Simulation summary

1. YTiAl4 [F-43m]: r2SCAN states at the Fermi level per eV per atom of its element (Y 4d) 0.52, states at the Fermi level per eV per atom of its element (Ti 3d) 0.66, states at the Fermi level per eV per atom of its element (Al 3p) 0.16
2. Er2Mn3Si5 [P4/mnc, No. 128]: r2SCAN states at the Fermi level per eV per atom of its element (Er 5d) 0.39, states at the Fermi level per eV per atom of its element (Mn 3d) 0.75, states at the Fermi level per eV per atom of its element (Si 3p) 0.14
3. Sr2AgGa [P4/mmm, No. 123]: r2SCAN states at the Fermi level per eV per atom of its element (Sr 4d) 0.65, states at the Fermi level per eV per atom of its element (Ag 4d) 0.034, states at the Fermi level per eV per atom of its element (Ga 4s) 0.029, states at the Fermi level per eV per atom of its element (Ga 4p) 0.93
4. full-Heusler Ni2TiSn: r2SCAN states at the Fermi level per eV per atom of its element (Ni 3d) 0.53, states at the Fermi level per eV per atom of its element (Ti 3d) 0.91, states at the Fermi level per eV per atom of its element (Sn 5s) 0.014, states at the Fermi level per eV per atom of its element (Sn 5p) 0.20
5. RbNa2MnI6 [P1, No. 1]: r2SCAN+U+rVV10 states at the Fermi level per eV per atom of its element (Mn 3d) 0.020, states at the Fermi level per eV per atom of its element (I 5p) 0.082
6. Hf2ZrB6 [P6/mmm, No. 191]: r2SCAN states at the Fermi level per eV per atom of its element (Hf 5d) 0.18, states at the Fermi level per eV per atom of its element (Zr 4d) 0.22, states at the Fermi level per eV per atom of its element (B 2p) 0.035
7. Fe2Ni8Ge [C2/m, No. 12]: r2SCAN states at the Fermi level per eV per atom of its element (Fe 3d) 0.59, states at the Fermi level per eV per atom of its element (Ni 3d) 0.66, states at the Fermi level per eV per atom of its element (Ge 4s) 0.067, states at the Fermi level per eV per atom of its element (Ge 4p) 0.28
8. Ba2SrGe2 [C2/c, No. 15]: r2SCAN states at the Fermi level per eV per atom of its element (Ba 5d) 0.052, states at the Fermi level per eV per atom of its element (Sr 4d) 0.062, states at the Fermi level per eV per atom of its element (Ge 4s) 0.004, states at the Fermi level per eV per atom of its element (Ge 4p) 0.075